First-principles data

| compound | symmetry | functional | result |
|---|---|---|---|
| CuMg2V2O8 | P2_1/c | DFT-r2SCAN | Cu rms displacement from equilibrium along a, ⟨u_a²⟩^(1/2), at 298 K 0.075 Å; rms displacement u_rms of Cu along [010] at T = 298 K 0.062 Å; u_rms of Cu along c at 298 K 0.081 Å; Mg rms displacement from equilibrium along a, ⟨u_a²⟩^(1/2), at 298 K 0.076 Å; rms displacement u_rms of Mg along [010] at T = 298 K 0.078 Å; u_rms of Mg along c at 298 K 0.073 Å |
| PdAlCr4S8 | I-4m2 | DFT-r2SCAN | u_rms of Pd along c at 298 K 0.127 Å; rms thermal displacement of Pd atoms normal to the c axis at 298 K 0.080 Å; u_rms of Al along c at 298 K 0.081 Å; rms thermal displacement of Al atoms normal to the c axis at 298 K 0.079 Å; u_rms of Cr along c at 298 K 0.079 Å; rms thermal displacement of Cr atoms normal to the c axis at 298 K 0.077 Å |
| NdSeF | P4/nmm | DFT-r2SCAN | u_rms of Nd along c at 298 K 0.081 Å; rms thermal displacement of Nd atoms normal to the c axis at 298 K 0.071 Å; u_rms of Se along c at 298 K 0.083 Å; rms thermal displacement of Se atoms normal to the c axis at 298 K 0.077 Å; u_rms of F along c at 298 K 0.089 Å; rms thermal displacement of F atoms normal to the c axis at 298 K 0.098 Å |
| Ba2MnTeSe2 | Pnma | r2SCAN+rVV10 | Te rms displacement from equilibrium along a, ⟨u_a²⟩^(1/2), at 298 K 0.112 Å; rms displacement u_rms of Te along [010] at T = 298 K 0.096 Å; u_rms of Te along c at 298 K 0.113 Å; Se rms displacement from equilibrium along a, ⟨u_a²⟩^(1/2), at 298 K 0.107 Å; rms displacement u_rms of Se along [010] at T = 298 K 0.114 Å; u_rms of Se along c at 298 K 0.105 Å |
| KNaCdO2 | C2/c | DFT-r2SCAN | Cd rms displacement from equilibrium along a, ⟨u_a²⟩^(1/2), at 298 K 0.111 Å; rms displacement u_rms of Cd along [010] at T = 298 K 0.130 Å; u_rms of Cd along c at 298 K 0.134 Å; O rms displacement from equilibrium along a, ⟨u_a²⟩^(1/2), at 298 K 0.126 Å; rms displacement u_rms of O along [010] at T = 298 K 0.150 Å; u_rms of O along c at 298 K 0.128 Å |
| AgBS2 | I-42d | DFT-r2SCAN | u_rms of Ag along c at 298 K 0.145 Å; rms thermal displacement of Ag atoms normal to the c axis at 298 K 0.133 Å; u_rms of B along c at 298 K 0.094 Å; rms thermal displacement of B atoms normal to the c axis at 298 K 0.087 Å; u_rms of S along c at 298 K 0.108 Å; rms thermal displacement of S atoms normal to the c axis at 298 K 0.085 Å |
| CaAg2V4O12 | P4/nbm | DFT-r2SCAN | u_rms of Ag along c at 298 K 0.108 Å; rms thermal displacement of Ag atoms normal to the c axis at 298 K 0.124 Å; u_rms of Ca along c at 298 K 0.096 Å; rms thermal displacement of Ca atoms normal to the c axis at 298 K 0.092 Å; u_rms of V along c at 298 K 0.089 Å; rms thermal displacement of V atoms normal to the c axis at 298 K 0.087 Å |
| LaUO2Cl2 | P4mm | r2SCAN+U | u_rms of Cl along c at 298 K 0.098 Å; rms thermal displacement of Cl atoms normal to the c axis at 298 K 0.114 Å |
| C49 HfSi2 | Cmcm | DFT-r2SCAN | Hf rms displacement from equilibrium along a, ⟨u_a²⟩^(1/2), at 298 K 0.054 Å; rms displacement u_rms of Hf along [010] at T = 298 K 0.057 Å; u_rms of Hf along c at 298 K 0.055 Å; Si rms displacement from equilibrium along a, ⟨u_a²⟩^(1/2), at 298 K 0.067 Å; rms displacement u_rms of Si along [010] at T = 298 K 0.075 Å; u_rms of Si along c at 298 K 0.064 Å |
| CuAu-I ordered InGaAs2 | P-4m2 | r2SCAN+rVV10 | u_rms of In along c at 298 K 0.103 Å; rms thermal displacement of In atoms normal to the c axis at 298 K 0.105 Å; u_rms of Ga along c at 298 K 0.101 Å; rms thermal displacement of Ga atoms normal to the c axis at 298 K 0.101 Å; u_rms of As along c at 298 K 0.094 Å; rms thermal displacement of As atoms normal to the c axis at 298 K 0.095 Å |
| Ca5Sn2P6 | Pbam | DFT-r2SCAN | Ca rms displacement from equilibrium along a, ⟨u_a²⟩^(1/2), at 298 K 0.103 Å; rms displacement u_rms of Ca along [010] at T = 298 K 0.102 Å; u_rms of Ca along c at 298 K 0.108 Å; Sn rms displacement from equilibrium along a, ⟨u_a²⟩^(1/2), at 298 K 0.086 Å; rms displacement u_rms of Sn along [010] at T = 298 K 0.092 Å; u_rms of Sn along c at 298 K 0.085 Å |
| stannite-type Cu2HgSnS4 | - | DFT-r2SCAN | u_rms of S along c at 298 K 0.105 Å; rms thermal displacement of S atoms normal to the c axis at 298 K 0.104 Å |
| RuSiP3O11 | R-3c | DFT-r2SCAN | u_rms of Ru along c at 298 K 0.064 Å; rms thermal displacement of Ru atoms normal to the c axis at 298 K 0.066 Å; u_rms of Si along c at 298 K 0.071 Å; rms thermal displacement of Si atoms normal to the c axis at 298 K 0.074 Å; u_rms of P along c at 298 K 0.073 Å; rms thermal displacement of P atoms normal to the c axis at 298 K 0.073 Å |
| CoC2N4H2 | Pnnm | DFT-r2SCAN | N rms displacement from equilibrium along a, ⟨u_a²⟩^(1/2), at 298 K 0.124 Å; rms displacement u_rms of N along [010] at T = 298 K 0.100 Å; u_rms of N along c at 298 K 0.139 Å; H rms displacement from equilibrium along a, ⟨u_a²⟩^(1/2), at 298 K 0.163 Å; rms displacement u_rms of H along [010] at T = 298 K 0.129 Å; u_rms of H along c at 298 K 0.215 Å |
| CrSbS3 | Pnma | r2SCAN+rVV10 | Cr rms displacement from equilibrium along a, ⟨u_a²⟩^(1/2), at 298 K 0.082 Å; rms displacement u_rms of Cr along [010] at T = 298 K 0.075 Å; u_rms of Cr along c at 298 K 0.085 Å; Sb rms displacement from equilibrium along a, ⟨u_a²⟩^(1/2), at 298 K 0.103 Å; rms displacement u_rms of Sb along [010] at T = 298 K 0.088 Å; u_rms of Sb along c at 298 K 0.138 Å |
| Ce2MnN3 | Immm | DFT-r2SCAN | N rms displacement from equilibrium along a, ⟨u_a²⟩^(1/2), at 298 K 0.088 Å; rms displacement u_rms of N along [010] at T = 298 K 0.070 Å; u_rms of N along c at 298 K 0.069 Å |